Computed values

We ran Stillinger-Weber (force field) on CdHg4Se2Te3 in I-4m2 and found that its cell volume is 629.2 Å³ and its number of formula units Z is 2.
We ran DFT-r2SCAN on AlRhO3 in P63/mmc and found that its cell volume (10 atoms) is 98.80 Å³.
When LuTe2 in P4/nmm is calculated with DFT-r2SCAN, the cell volume is 169.3 Å³, the number of atoms in the cell is 6 and the volume per atom is 28.22 Å³.
We ran r2SCAN+rVV10 on BiAuSc2O6 in I4/mcm and found that its cell volume (Z = 4) is 492.8 Å³ and its volume per atom is 12.32 Å³.
We ran DFT-PBEsol on Li4IClBr2 in I-4 and found that its cell volume is 399.5 Å³ and its number of formula units Z is 2.
We ran DFT-HSE06 on LiNaSO4 in I-4 and found that its cell volume (Z = 2) is 189.8 Å³.
When omega-phase Zr is calculated with DFT-PBEsol, the cell volume is 66.69 Å³ and the number of atoms in the cell is 3.
We ran PET-OMAD-S (machine-learned potential) on NbP in P-6m2 and found that its cell volume is 31.07 Å³ and its number of atoms in the cell is 2.